Computed values

formula & symmetry & method & result \\
\hline
TaScLa2O7 & Cmmm & GGA-PBE & cell volume V (22 atoms) 320.1 Å³ \\
Ga3Ta & Fmmm & HSE06 & volume of the conventional unit cell 250.6 Å³; number of atoms in the cell 16 \\
Mg6As2PBr3 & R32 & AM05 & unit cell volume (hexagonal axes) 935.9 Å³; number of atoms in the cell 36 \\
TiHfNS & P63mc & r2SCAN+SOC & unit cell volume 106.6 Å³; number of atoms in the cell 8 \\
Fe2CeSi2 & I4/mmm & LDA+U & unit cell volume 145.3 Å³; number of formula units Z 2 \\
ZrP2 & Pnma & r²SCAN & conventional cell volume (Z = 4) 202.0 Å³ \\
AlMo3B8 & P6/mmm & r²SCAN & volume of the conventional unit cell 104.5 Å³; number of atoms in the cell 12; volume per atom 8.710 Å³ \\
Al2CuPt & P4/mmm & SevenNet-0 (machine-learned potential) & cell volume V (Z = 1) 56.22 Å³ \\